Calculated properties

lutetium vanadium manganese germanide (Lu₃V₂MnGe₆) (space group Cmmm, orthorhombic); DFT-PBE; unit-cell volume 843.4 Å³; number of formula units Z 4
ordered Cd₀.₅Zn₀.₅Cl₂ (space group P2/m, monoclinic); PET-OMat-S+D3(BJ) (machine-learned potential); unit-cell volume (6 atoms) 140.0 Å³; volume per atom 23.33 Å³
Fe₂CoPd intermetallic (space group Pmmm, orthorhombic); DFT-PBEsol; unit-cell volume (12 atoms) 145.9 Å³
LiRhAl2 (space group Fm-3m); DFT-r2SCAN; unit-cell volume (Z = 4) 215.2 Å³; volume per atom 13.45 Å³